MACE-MPA-0 (machine-learned potential) run on Li8ZrSnO8 (space group Amm2) finished: atomic volume = 11.1 Å³ per atom
Boltzmann equation in the hybrid HSE06 run on MnGeO3 (space group C2/c) finished: proportion of lattice thermal conductivity due to interband phonon tunnelling at room temperature (Boltzmann transport, HSE06) = 11.09 %, mean phonon Γ/ω (HSE06, 300 K) = 2.4 %
PBE0 run on γ-TiAl (space group P4/mmm) finished: spin moment at the Ti site = 1.06 μ_B
WC run on Heusler TiCo2Al (space group Fm-3m), (110) surface, 4.1 Å film finished: electronic density of states near the Fermi level (within about 0.2 eV) = 0.702 states/eV per atom, maximum site-projected spin moment = 0.000 μ_B